First-principles data

[r2SCAN with HSE06 band edges] γ-Ca2SiO4, point defect V(Ca), 4a site at (0, 0, 0) (remark: further charges may be stable): N_unpaired (q = 0) = 2, N_unpaired (q = -1) = 1, N_unpaired (q = -2) = 0.00
[r2SCAN with HSE06 band edges] orthorhombic Ga5As3S3 in Pmm2, point defect V(S), at (0, 0.5, 0.8) on the 1b Wyckoff position: N_unpaired (q = 0) = 0.00, N_unpaired (q = -1) = 1
[r2SCAN with HSE06 band edges] tetragonal TbPO4 in I41/amd, point defect C(O) (remark: further charges may be stable): N_unpaired (q = +4) = 0.00, N_unpaired (q = +2) = 0.00, N_unpaired (q = +1) = 1, N_unpaired (q = 0) = 2, N_unpaired (q = -1) = 1, N_unpaired (q = -2) = 0.00
[r2SCAN+rVV10 with HSE06 band edges] orthorhombic Hg2GeO4 in Fddd, point defect N(O): N_unpaired (q = +1) = 2, N_unpaired (q = 0) = 1, N_unpaired (q = -1) = 0.00